First-principles data

KI5O13 (P1) by r2SCAN+rVV10 => formation energy per atom -0.47 eV atom⁻¹